{"formula": "BaCa(BO3)F", "sg": "Cm, no. 8", "xc": "r²SCAN", "Kurtz–Perry effective second-harmonic generation coefficient d_KP [pm/V]": 0.81, "max. d_SHG (all polarizations parallel) [pm/V]": 1.11, "Miller δ [pm/V]": 0.137}